DFT results

According to DFT-PBEsol, BaBi2Sc2Se7 [#155] has a unit cell volume (hexagonal axes) of 1463 Å³ and a number of formula units Z of 3.

At the PET-MAD-S 1.6+D3(BJ) (machine-learned potential) level, In4BP3Sb2 [Cm] shows a unit cell volume (Z = 2) of 501.8 Å³ and a volume per atom of 25.09 Å³.

At the DFT-PBEsol level, Tl2Cu2ZrSe4 [#12] shows a unit cell volume of 404.4 Å³ and a number of atoms in the cell of 18.

According to DFT-r2SCAN, LaAuGaAl2 [Imm2] has a unit cell volume (Z = 2) of 207.1 Å³.

According to r²SCAN-L, Sc4SbTeSeS [#10] has a unit cell volume (Z = 1) of 176.1 Å³.

According to DFT-PBE, Au8In3Bi [#187] has a unit cell volume of 247.3 Å³ and a number of formula units Z of 1.

At the DFT-r2SCAN level, Nb2ZrN3 [#10] shows a unit cell volume (12 atoms) of 133.9 Å³.

At the DFT-r2SCAN level, Ba14Rh3Au6 [#8] shows a unit cell volume of 1775 Å³ and a number of atoms in the cell of 46.

According to r²SCAN+rVV10, TlY2Cl7 [P21/c] has a unit cell volume of 1074 Å³, a number of atoms in the cell of 40 and a volume per atom of 26.84 Å³.

According to DFT-r2SCAN, AgCuF6 [R-3] has a unit cell volume (hexagonal axes) of 299.2 Å³ and a number of atoms in the cell of 24.

According to DFT-r2SCAN, ordered YSe0.75S0.25 [#221] has a unit cell volume of 185.8 Å³ and a number of atoms in the cell of 8.

According to DFT-r2SCAN, NbWRu2Ni4Si10 [#5] has a unit cell volume of 514.5 Å³ and a number of atoms in the cell of 36.

At the DFT-PBE level, PdNiGeSi [#6] shows a unit cell volume (Z = 2) of 116.5 Å³.

According to DFT-r2SCAN, orthorhombic cesium lead tribromide has a unit cell volume of 769.6 Å³ and a number of atoms in the cell of 20.

According to r²SCAN+rVV10, stannite-type copper manganese tin selenide has a unit cell volume of 373.4 Å³ and a number of formula units Z of 2.

At the PET-OMat-S (machine-learned potential) level, V2ZnN [#166] shows a unit cell volume (hexagonal axes) of 142.4 Å³ and a number of atoms in the cell of 12.